| formula | space group | method | result |
|---|---|---|---|
| lithium nickel hydride LiNiH$_{2}$ | P4/mmm | GGA-PBEsol | unit cell volume (4 atoms) 24.76 Å³; volume per atom 6.189 Å³ |
| beta-GaN | - | r2SCAN meta-GGA | unit cell volume 91.48 Å³; number of formula units Z 4 |
| tantalum titanium carbide Ta$_{4}$TiC$_{5}$ | Immm | PET-OMat-S (machine-learned potential) | unit cell volume 221.0 Å³; number of formula units Z 2; volume per atom 11.05 Å³ |
| intermetallic WOs$_{3}$ | P6$_{3}$/mmc | r2SCAN meta-GGA | unit cell volume (8 atoms) 115.6 Å³; volume per atom 14.45 Å³ |